{"compound": "I-42d CdSnAs2(110) on I-42d CuInTe2(110)", "method": "r2SCAN+rVV10 with dielectric-dependent hybrid r2SCAN band edges", "remark": "not checked against measurements", "hole barrier from CdSnAs2 into CuInTe2 [eV]": -0.22, "electron barrier from CuInTe2 into CdSnAs2 [eV]": -0.81}
{"compound": "Ba2Y2Mn4O11", "space_group": "Cmmm", "method": "r2SCAN+U", "conduction-band effective mass [mₑ]": 1.50}
{"compound": "MnNiSb4", "space_group": "P2/m", "method": "DFT (r2SCAN)", "nearest-neighbour Ni–Sb distance [Å]": 2.54, "nearest-neighbour Mn–Sb distance [Å]": 2.71}
{"compound": "Bi2Cd3I12", "space_group": "P-31m", "system": "Na_Cd defect", "method": "the study of a defect (r2SCAN+rVV10, against HSE06's band edges, with one trapped carrier's self-interaction removed)", "E_form (mid-gap Fermi level, growth conditions favoring the defect) [eV]": 0.36}
{"compound": "RbBaHgSb", "space_group": "F-43m", "method": "DFT (LDA)", "mh* (harmonic average over directions) [mₑ]": 0.347}
{"compound": "PbxIr1−xO2 (x = 0.5)", "space_group": "P42/mnm", "system": "random solid solution", "method": "DFT (r2SCAN)", "formation energy [eV per atom]": -0.90}
{"compound": "SrAlSn", "space_group": "P-6m2", "method": "DFT (r2SCAN)", "V/N [Å³/atom]": 29.2}
{"compound": "melt-quenched amorphous ZrTaSi (atomic ratio Zr:Ta:Si = 70:14:16)", "method": "DFT (r2SCAN)", "remark": "a learned potential made the glass; this method failed its lab check", "κe + κph at 300 K [W/(m K)]": 4.82, "electronic thermal conductivity κe at T = 300 K [W/(m K)]": 4.32, "vibrational thermal conductivity at 300 K [W/(m K)]": 0.50}
{"compound": "Rb2Pt2Ge", "space_group": "P-3m1", "system": "no spin", "method": "optB86b-vdW", "crystallographic density Dx [g cm⁻³]": 6.00, "total DOS at the Fermi energy [per eV per atom]": 0.498}
{"compound": "Fe2CuGa", "space_group": "I4/mmm", "method": "DFT (r2SCAN)", "DOS(EF) [per eV per atom]": 0.35}
{"compound": "Rb2HgCdF6", "space_group": "I4/m", "method": "DFT (r2SCAN)", "total magnetic moment per atom [μB/atom]": 0.00}
{"compound": "samarium monoaluminate (SmAlO3)", "space_group": "Pnma", "system": "300 K", "method": "DFT (r2SCAN)", "κph [W/(m K)]": 8.7, "lattice contribution to thermal conductivity in the isotopically pure limit [W/(m K)]": 8.8, "lattice thermal conductivity including grain-boundary scattering (100 nm grains) [W/(m K)]": 5.5, "lattice contribution to the thermal diffusivity [mm²/s]": 3.0, "heat capacity at constant volume (Cv) [MJ/(m³ K)]": 2.91, "heat-capacity-weighted anharmonic phonon linewidth as a percentage of frequency": 1.9}
{"compound": "Mn2Pd3Ni", "space_group": "C2/m", "method": "AM05", "total magnetic moment per atom [μB/atom]": 1.52}
{"compound": "Bi2MgMnS4Cl2", "space_group": "C2/m", "method": "DFT (r2SCAN)", "size of the Mg NMR quadrupolar coupling CQ [MHz]": 3.31, "highest pure quadrupole resonance frequency of magnesium [MHz]": 0.878, "EFG Vzz (Mn) [×10²¹ V/m²]": -3.01, "manganese electric field gradient (EFG) asymmetry parameter": 0.31, "size of the Mn NMR quadrupolar coupling CQ [MHz]": 24.0, "highest pure quadrupole resonance frequency of manganese [MHz]": 7.07}
{"compound": "C4H6N8S2", "space_group": "P21/c", "system": "Va_C defect, at (0.4, 0.07, 0.14) on a 4e lattice site", "method": "r2SCAN+rVV10 with HSE06 band edges", "(0/-1) CTL above the VBM [eV]": 3.57, "(0/-1) CTL below the CBM [eV]": 0.99, "(-1/-2) CTL above the VBM [eV]": 4.00, "(-1/-2) CTL below the CBM [eV]": 0.56}
{"compound": "Ba2Te2S5", "space_group": "P-1", "method": "hybrid DFT (HSE06)", "optical dielectric constant": 7.00, "optical refractive index": 2.65, "n_max − n_min": 1.235, "electronic zero-frequency reflectivity R(0)": 0.204, "electronic polarizability αe [Å³ per formula unit]": 43.2}
{"compound": "La3Y3InGa2Ge3", "space_group": "C2", "method": "DFT (LDA)", "near-Fermi-level density of states (DOS, window half-width ≈ 0.4 eV) [states/eV per atom]": 0.719}
{"compound": "perovskite LaNiO3", "space_group": "R-3c", "system": "Ru_Ni defect, Ru doping level: 12.5%", "method": "DFT (r2SCAN)", "spin polarisation in the vicinity of the Fermi level [%]": 48.99, "total spin moment per cell [μB]": 12, "highest spin magnetic moment among all atomic sites [μB]": 1.771}
{"compound": "Ca2AsBr", "space_group": "C2/c", "method": "r2SCAN+rVV10", "mean Ca Bader volume [Å^3]": 14.6, "mean As Bader volume [Å^3]": 42.4, "mean Br Bader volume [Å^3]": 38.0}
{"compound": "Mg5Se2Te3", "space_group": "I-4m2", "method": "DFT (r2SCAN)", "frequency of the lowest Γ-point optical mode (negative values denote imaginary frequencies) [1/cm]": 42.51, "average high-frequency dielectric constant": 4.738, "mean long-wavelength refractive index": 2.177, "refractive index difference ne − no": 0.003}
{"compound": "TlAs4O6Br", "space_group": "P6/mmm", "method": "r2SCAN+rVV10", "EFG Vzz (O) [×10²¹ V/m²]": 9.99, "oxygen electric field gradient (EFG) asymmetry parameter": 0.87, "size of the O NMR quadrupolar coupling CQ [MHz]": 6.19, "highest pure quadrupole resonance frequency of oxygen [MHz]": 1.67, "EFG Vzz (Br) [×10²¹ V/m²]": 1.07, "bromine electric field gradient (EFG) asymmetry parameter": 0.00}
{"compound": "Ti4ZnAlO2", "space_group": "P-6m2", "method": "DFT (r2SCAN)", "normalized volume derivative of the magnetic moment, (V/M)(dM/dV)": 0.17, "bulk modulus −V(∂P/∂V) [GPa]": 160}
{"compound": "YGe2", "space_group": "Cmmm", "method": "DFT (r2SCAN)", "lattice vibrational free energy at 50 K [meV atom⁻¹]": 24, "lattice vibrational free energy at 100 K [meV atom⁻¹]": 19, "lattice vibrational free energy at 200 K [meV atom⁻¹]": -4, "lattice vibrational free energy at 298 K [meV atom⁻¹]": -38, "lattice vibrational free energy at 600 K [meV atom⁻¹]": -188, "lattice vibrational free energy at 1000 K [meV atom⁻¹]": -446}
{"compound": "Ge2ON2(110) [Cmc21] grown on MoSe2(0001) [P63/mmc], lattice match 2", "method": "r2SCAN+rVV10", "ideal work of separation [J m⁻²]": 0.354, "minimum atom–atom distance between film and substrate [Å]": 2.81, "interface dipole [eV]": 0.795}